First-principles data

Ga2AlNSb2 [Imm2] was studied in PET-OMat-S (machine-learned potential), where its lowest optical phonon at the zone centre (negative if imaginary) equals 23.94 cm⁻¹.
Within PET-OMAD-S (machine-learned potential), TiAgIr2 [P4/mmm] is found to have a lowest optical phonon at the zone centre (negative if imaginary) of 103.0 cm⁻¹.